Calculated properties

According to DFT (r2SCAN), LaAuAl4Ge2 (space group #166) has a mean atomic volume of 20.8 Å3/atom.

At the r²SCAN shifted to the HSE06 gap with spin–orbit coupling level, CsU2O4F5 (space group #63) shows an index of refraction for a-polarized light (589 nm) of 1.56, a refractive index along the b axis at 589 nm of 1.73 and a RI at 589 nm (along c) of 1.55.

According to MACE-MPA-0 (machine-learned potential), MgRh2NiC (space group #123) ((110)-plane biaxial strain: -2.4%) has an elastic strain energy of 12.50 meV/atom and an average in-plane stress (tensile positive) of -6.785 GPa.

According to DFT (r2SCAN), HfB2O5 (space group P21/c) (at 600 K) has a phonon thermal conductivity along the a axis of 6.3 W m⁻¹ K⁻¹, a κL along b of 6.1 W m⁻¹ K⁻¹ and a κL along c of 6.9 W m⁻¹ K⁻¹.

According to DFT (r2SCAN), ScAsS (space group #129) has a mean atomic volume of 18.2 Å3/atom.

According to r²SCAN+rVV10, CsZnZrTe3 (space group #11) has a mean atomic volume of 34.5 Å3/atom.

According to r²SCAN+rVV10, glassy 21.2Ga2O3-40SnO2-38.8ZnO (mol%) (remark: a learned potential made the glass; this method failed its lab check; its conductivities tend to be low) has a thermal conductivity (Allen-Feldman, 600 K) of 0.919 W m⁻¹ K⁻¹.

At the hybrid DFT (HSE06) level, Gd2Zr2O5Se2 (space group #139) shows a calculated Eg (direct) of 2.72 eV.

At the r²SCAN shifted to the HSE06 gap level, TlCuMnS2 (space group #119) shows a n(0) of 2.83, an ε∞ of 8.02, an optical constant n at 589 nm of 3.30, a birefringence in the long-wavelength limit of 0.142, a birefringence at a wavelength of 589 nm of 0.236 and a threshold energy for direct absorption of 1 per micrometer of 2.20 eV.

At the DFT (r2SCAN) level, YbPt2Si2 (space group I4/mmm) shows a plasma frequency ωp of 4.60 eV, a root mean square (RMS) electron velocity on the Fermi surface of 4.13 ×10⁵ m/s, a λ × ρ0 of 10.6 ×10⁻¹⁶ Ω m², a minimum plasma energy ħω_p of 4.09 eV, a highest plasma frequency ωp in any direction of 4.84 eV and a best-axis ρλ of 10.0 ×10⁻¹⁶ Ω m².

At the DFT (r2SCAN) level, MgP2O6 (space group #15) shows an E(VB) − E(VB−1) of 0.01 eV.

According to HSE06+BSE, BaNiO3 (space group #186) (under uniaxial strain of +3% in the [11-20] direction) has a lowest dipole-allowed exciton energy of 2.839 eV.

At the DFT (r2SCAN) level, La3Ag2 (space group #139) shows an elastic stiffness constant C11 of 63.8 GPa, an elastic stiffness constant C12 of 29.1 GPa, an elastic stiffness constant C13 of 28.6 GPa, an elastic stiffness constant C33 of 53.8 GPa, an elastic stiffness constant C44 of 24.6 GPa and an elastic stiffness constant C66 of 20.2 GPa.

At the r²SCAN+rVV10 level, C10H10O12Zn2 (space group P21/c) shows a mean Zn Bader volume of 10.2 Å³, a mean H Bader volume of 2.7 Å³, a mean C Bader volume of 7.8 Å³ and a mean O Bader volume of 16.0 Å³.

At the DFT (r2SCAN) level, Ti4GaN2 (space group Cmcm) shows a mean atomic volume of 12.3 Å3/atom.

According to r²SCAN+U shifted to the HSE06 gap, Ni15Ti4O24 (space group P-3m1) has a n⊥c (λ = 589 nm) of 2.28 and a RI at 589 nm (along c) of 2.29.

According to DFT (r2SCAN), MoCrB2 (space group #119) has an electronic DOS at the Fermi energy of 0.30 per eV per atom.

At the DFT (LDA) level, BeCN2 (space group #119) (remark: doubtful) shows a hole conductivity effective mass (directional harmonic mean) of 0.730 m_0.

At the DFT (r2SCAN) level, Eu5Ru2O12 (space group #12) shows an elastic stiffness constant C44 of 49.4 GPa, an elastic stiffness constant C55 of 62.4 GPa, an elastic stiffness constant C66 of 56.2 GPa, an elastic stiffness constant C15 of 5.5 GPa, an elastic stiffness constant C25 of -5.5 GPa and an elastic stiffness constant C35 of 2.8 GPa.

At the hybrid DFT (HSE06) level, Cs2NaCoC6N6 (space group Fm-3m) (+3.6% biaxial strain in the (001) plane, other dimensions held) shows a calculated Eg (direct) of 6.748 eV, an elastic strain energy of 7.437 meV/atom and an average in-plane stress (tensile positive) of 1.488 GPa.

According to r²SCAN with spin–orbit coupling, conduction electrons in Li(NH3)I (space group #36) has a S at carrier concentration 1e+18 cm⁻³ and T = 300 K of -373 μV K⁻¹, a S at carrier concentration 1e+19 cm⁻³ and T = 300 K of -186 μV K⁻¹ and a S at carrier concentration 1e+20 cm⁻³ and T = 300 K of -55 μV K⁻¹.

According to RPA, Cr5Ge3 (space group I4/mcm) (on the r2SCAN structure) has an E_form of 0.04 eV atom⁻¹.

At the r²SCAN+rVV10 with HSE06 band edges level, a cubic gallium phosphide (110)/monoclinic hafnium triselenide (001) stack, coincidence cell 2 shows a valence band step from HfSe3 to GaP of 0.0753 eV and a conduction band step from HfSe3 to GaP of 1.46 eV.

According to DFT (r2SCAN), YNiGe (space group #44) has a bulk modulus B0 of 91 GPa.